Task: estimate the r2SCAN+rVV10 result for Cs2KTl3Br6 (C2/m).
Answer: electron effective mass me* along the b direction 0.43 mₑ, effective electron mass at 3° to the ab-plane normal 0.93 mₑ and electron m* at 3° relative to the a axis 8.8 mₑ

Task: estimate the r2SCAN+rVV10 result for RbBiTeSe (R3m).
Answer: electron eff. mass (ab plane) 0.14 mₑ and effective electron mass in the c direction 1.1 mₑ

Q: What does r2SCAN give for α-Ca2P2O7?
A: The effective electron mass at 24° to the ab-plane normal is 0.54 mₑ and the effective mass of electrons in the plane perpendicular to that direction is 0.52 mₑ.

Q: What does r2SCAN give for YScO3 (R-3)?
A: The electron eff. mass (ab plane) is 1.7 mₑ and the effective electron mass in the c direction is 1.9 mₑ.

Task: estimate the r2SCAN+rVV10 result for Sb(SeO3)F (P21/m).
Answer: electron effective mass me* along the b direction 0.60 mₑ, effective electron mass at 5° to the ab-plane normal 0.77 mₑ and electron m* at 5° relative to the a axis 2.9 mₑ

Q: What does r2SCAN give for Ag4Cl3F (Pmmn)?
A: The electron effective mass me* along the b direction is 0.32 mₑ, the conduction-band effective mass along a is 0.39 mₑ and the effective electron mass in the c direction is 0.48 mₑ.

Task: estimate the r2SCAN result for La2EuS4 (I-42d).
Answer: electron eff. mass (ab plane) 0.48 mₑ and effective electron mass in the c direction 1.0 mₑ

Task: estimate the r2SCAN+U result for Li4FeO4 (P-1).
Answer: electron effective mass at 10° from [1−10] 1.6 mₑ, effective electron mass at 12° to the ab-plane normal 5.8 mₑ and electron effective mass at 9° from [110] 13 mₑ

Q: What does r2SCAN+rVV10 give for Rb3Pr2HoTe6 (C2/m)?
A: The electron effective mass me* along the b direction is 0.44 mₑ, the conduction-band effective mass along a is 0.44 mₑ and the effective mass of electrons along the ab-plane normal is 0.73 mₑ.

Q: What does r2SCAN+U give for V2P3O10 (P21/m)?
A: The electron effective mass me* along the b direction is 1.8 mₑ.

Task: estimate the r2SCAN+rVV10 result for Cs2RbTl3Cl6 (C2/m).
Answer: effective mass mn* for electrons 27° away from the c axis 0.65 mₑ and effective mass of electrons in the plane perpendicular to that direction 0.48 mₑ

Q: What does r2SCAN+rVV10 give for IrBr2Cl (C2/m)?
A: The electron effective mass at 3° from [101] is 0.89 mₑ, the electron effective mass me* along the b direction is 2.3 mₑ and the electron effective mass at 2° from [10−1] is 3.5 mₑ.

Q: What does r2SCAN give for TlTc(SO4)2 (R-3)?
A: The electron eff. mass (ab plane) is 6.6 mₑ.

Task: estimate the r2SCAN+rVV10 result for Rb2LaBiTe4 (P2/m).
Answer: electron effective mass me* along the b direction 0.16 mₑ, CB effective mass me* at 6° from the a* direction 0.43 mₑ and effective mass mn* for electrons 6° away from the c axis 0.86 mₑ

Q: What does r2SCAN give for Rb4Mg3H10 (Cmce)?
A: The conduction-band effective mass along a is 0.57 mₑ, the electron effective mass me* along the b direction is 0.57 mₑ and the effective electron mass in the c direction is 0.58 mₑ.

Q: What does r2SCAN+rVV10 give for RbTlBiBr6 (P312)?
A: The electron eff. mass (ab plane) is 3.7 mₑ and the effective electron mass in the c direction is 4.9 mₑ.

Q: What does r2SCAN+rVV10 give for CaPbBr4 (P2/m)?
A: The electron effective mass me* along the b direction is 0.41 mₑ, the effective electron mass in the c direction is 0.72 mₑ and the conduction-band effective mass along a is 9.5 mₑ.

Task: estimate the r2SCAN result for ordered Rb0.5Li0.5NpS2 (Cmcm).
Answer: conduction-band effective mass along a 0.73 mₑ and electron effective mass me* along the b direction 0.76 mₑ

Q: What does r2SCAN+rVV10 give for C9H10N4O3 (P-1)?
A: The electron m* at 4° relative to the a axis is 2.0 mₑ and the me* at 7° from the (010) plane normal is 5.5 mₑ.

Q: What does r2SCAN+rVV10 give for NaBa4Ge3S10Cl (P63)?
A: The electron eff. mass (ab plane) is 0.70 mₑ and the effective electron mass in the c direction is 0.38 mₑ.

Q: What does r2SCAN+rVV10 give for Tl3Sc3US8 (R-3m)?
A: The electron eff. mass (ab plane) is 5.8 mₑ and the effective electron mass in the c direction is 22 mₑ.

Task: estimate the r2SCAN result for CeThN3H (P3m1).
Answer: electron eff. mass (ab plane) 39 mₑ and effective electron mass in the c direction 6.0 mₑ

Q: What does r2SCAN+rVV10 give for SrAu2GeS4 (I222)?
A: The conduction-band effective mass along a is 0.26 mₑ, the electron effective mass me* along the b direction is 0.32 mₑ and the effective electron mass in the c direction is 0.39 mₑ.

Task: estimate the r2SCAN+rVV10 result for SrAgBiS3 (P21/m).
Answer: electron effective mass me* along the b direction 0.18 mₑ, electron m* at 3° relative to the a axis 0.52 mₑ and effective electron mass at 3° to the ab-plane normal 8.4 mₑ